Computed values

DFT (r2SCAN) gives La2NiPt3Ge4 (space group P-4m2) a crystallographic density Dx of 10.6 g/cc.
r2SCAN + spin-orbit coupling gives n-type conduction in ZrSe3 (space group Cmcm) (remark: The undoped crystal's own electrons and holes change the coefficient by 10 μV/K or more up to 10¹⁸ per cm³ at 600 K and up to 10¹⁹ at 900 K, and the second set's often at heavier doping and lower temperature too. Those values hang on the gap, and on giving electrons and holes the same relaxation time. r2SCAN usually makes a gap too narrow) a largest ratio of power factor to scattering time at room temperature of 22 ×10¹⁰ W/(m K² s), a largest ratio of power factor to scattering time at 600 K of 53 ×10¹⁰ W/(m K² s) and a largest ratio of power factor to scattering time at 900 K of 100 ×10¹⁰ W/(m K² s).
DFT (r2SCAN) predicts that HfCuZn11 (space group C2/m) has a rigidity modulus of 65.7 GPa, a Young's modulus of elasticity of 165 GPa, a Poisson ratio of 0.26, a crystallographic density Dx of 8.63 g/cc, a bulk modulus of 113 GPa and a universal anisotropic index of 0.24.
SevenNet-l3i5+D3(BJ) (machine-learned potential) gives Ba3Mg2Cu2As4 (space group P-3m1) a Voigt–Reuss–Hill shear modulus of 28.78 GPa, a modulus of elasticity (Hill average) of 73.10 GPa, an elastic tensor component C11 of 93.85 GPa, an elastic tensor component C12 of 36.66 GPa, an elastic tensor component C13 of 34.07 GPa and an elastic tensor component C33 of 80.89 GPa.